First-principles data

r2SCAN+rVV10 gives MnAu5 in No. 65 a volume of the unit cell of 203.0 Å³ and a number of formula units Z of 2.

PET-OMat-S (machine-learned potential) predicts that VFeP in Pnma has a unit cell volume of 137.5 Å³ and a number of atoms in the cell of 12.

LDA gives MgSnZn4O6 in No. 8 a volume of the conventional unit cell of 291.7 Å³ and a number of atoms in the cell of 24.

r²SCAN predicts that HfTi2NbN4 in No. 25 has a conventional cell volume (8 atoms) of 82.91 Å³ and a volume per atom of 10.36 Å³.

r2SCANh predicts that Ag24OS7Br8 in No. 2 has a unit-cell volume (40 atoms) of 880.0 Å³.

SevenNet-0 (machine-learned potential) predicts that SrZnO2 in Cmcm has a volume of the unit cell of 229.2 Å³, a number of formula units Z of 4 and a volume per atom of 14.33 Å³.

r²SCAN gives Co2Ni2IrAl5 in No. 10 a conventional cell volume of 120.5 Å³, a number of atoms in the cell of 10 and a volume per atom of 12.05 Å³.

r²SCAN gives CaRhF5 in No. 15 a unit cell volume (Z = 4) of 413.6 Å³.

r²SCAN gives Ruddlesden–Popper Sr3Sn2O7 in No. 36 a unit cell volume of 682.6 Å³, a number of atoms in the cell of 48 and a volume per atom of 14.22 Å³.

r²SCAN predicts that ScTi2PN in No. 63 has a volume of the unit cell of 270.6 Å³ and a number of formula units Z of 4.

WC predicts that PbSi5Ge6 in No. 8 has a cell volume of 556.2 Å³ and a number of atoms in the cell of 24.

rVV10 predicts that SnNbS3Se in No. 156 has a unit cell volume (6 atoms) of 135.5 Å³.

CHGNet 0.3.0 (machine-learned potential) gives rock-salt MgS a cell volume V of 142.8 Å³ and a number of atoms in the cell of 8.

PET-MAD-S 1.6 (machine-learned potential) predicts that In4NP3 in No. 156 has a cell volume V (Z = 1) of 183.7 Å³.

MACE-MPA-0 (machine-learned potential) predicts that BiPb2TaO6 in No. 225 has a unit cell volume of 639.6 Å³ and a number of formula units Z of 4.

r²SCAN gives Ba39RuO40 in No. 83 a cell volume V (80 atoms) of 1684 Å³.

SevenNet-0 (machine-learned potential) gives CoPtAl in No. 216 a cell volume V (Z = 4) of 203.4 Å³.

r²SCAN gives LiZr3Sb5 in P63/mcm a unit cell volume (Z = 2) of 409.9 Å³ and a volume per atom of 22.77 Å³.

r²SCAN predicts that TaW3N6 in No. 193 has a unit cell volume of 223.4 Å³ and a number of atoms in the cell of 20.

r2SCAN+U gives Li3FeNbO5 in No. 8 a unit cell volume of 191.2 Å³ and a number of formula units Z of 2.

r²SCAN gives orthorhombic BiTaO4 a unit-cell volume of 332.9 Å³, a number of formula units Z of 4 and a volume per atom of 13.87 Å³.

r²SCAN predicts that LiCu4In in F-43m has a unit cell volume (24 atoms) of 333.6 Å³.

r2SCAN+U predicts that Nd4Ni3O8 in I4/mmm has a unit-cell volume of 396.6 Å³ and a number of atoms in the cell of 30.

SevenNet-l3i5+D3(BJ) (machine-learned potential) predicts that Sc2CF2 in R-3m has a unit-cell volume (hexagonal axes) of 191.2 Å³ and a number of atoms in the cell of 15.